Crystal & Symmetry & Case & Functional & Result \\
\hline
ScPd2Au intermetallic & #59 & - & r²SCAN & formation energy from the elements -0.81 eV/atom \\
BaSi(PO4)2 & #12 & As(Si) defect & DD-RSH-CAM & E(+/−) - E_VBM 5.61 eV; E_CBM - E(+/−) 4.29 eV; E(−/2−) - E_VBM 7.73 eV; E_CBM - E(−/2−) 2.17 eV; E(2−/3−) - E_VBM 7.76 eV; E_CBM - E(2−/3−) 2.14 eV \\